{"formula": "Ga6Ir7Y4", "sg": "Im-3m", "xc": "r2SCAN meta-GGA", "calculated energy band gap [eV]": 0.0}
{"formula": "C8H7BrClNO", "sg": "P21/c", "xc": "HSE06 hybrid DFT", "calculated energy band gap [eV]": 4.4}